DFT results

Compound & Space group & Method & Unit cell volume [Å³] & Number of atoms in the cell \\
\hline
Ga$_{20}$AuAg$_3$S$_{32}$ & No. 121 & HSE06 hybrid DFT & 2472 & 112 \\